Computed values

## Ta2ZnBr6 (space group #12)
r²SCAN+D3(BJ) results
volume of the conventional unit cell: 436.0 Å³
number of atoms in the cell: 18

## C18H18N4NiO6 (space group #2)
r²SCAN+rVV10 results
conventional cell volume: 431.9 Å³
number of atoms in the cell: 47

## ZrB6 (space group #221)
DFT-r2SCAN results
cell volume V (Z = 1): 67.06 Å³

## MgZn3F8 (space group Immm)
DFT-PBEsol results
unit cell volume: 275.1 Å³
number of formula units Z: 2